{"formula": "Hg3ZnSe3Te", "sg": "Pmm2, no. 25", "xc": "DFT-PBEsol", "shear modulus (Hill average) [GPa]": 16.25, "Young's modulus (Hill average) [GPa]": 44.08, "Poisson's ratio (Hill average)": 0.356, "longitudinal speed of sound in a polycrystal [km/s]": 3.122, "transverse speed of sound in a polycrystal [km/s]": 1.474, "elastic Debye temperature [K]": 161.4}
{"formula": "Sr4CdO5", "sg": "I4/mmm, no. 139", "xc": "MACE-MPA-0 (machine-learned potential)", "shear modulus (Hill average) [GPa]": 56.08, "Young's modulus (Hill average) [GPa]": 138.8, "elastic constant C11 [GPa]": 154.6, "elastic constant C12 [GPa]": 52.53, "elastic constant C13 [GPa]": 51.83, "elastic constant C33 [GPa]": 171.5}
{"formula": "BaSrSb4", "sg": "Pm, no. 6", "case": "(1,1) superlattice", "xc": "PET-OMat-S (machine-learned potential)", "shear modulus (Hill average) [GPa]": 17.10, "Young's modulus (Hill average) [GPa]": 42.91, "highest zone-centre vibration of the computed cell [cm⁻¹]": 138.8, "Poisson's ratio (Hill average)": 0.255, "longitudinal speed of sound in a polycrystal [km/s]": 3.022, "transverse speed of sound in a polycrystal [km/s]": 1.734}
{"formula": "Sr2SiO4", "sg": "I4/mmm, no. 139", "xc": "MACE-MPA-0 (machine-learned potential)", "shear modulus (Hill average) [GPa]": 82.57, "Young's modulus (Hill average) [GPa]": 204.2, "elastic constant C11 [GPa]": 207.5, "elastic constant C12 [GPa]": 86.83, "elastic constant C13 [GPa]": 88.03, "elastic constant C33 [GPa]": 221.5}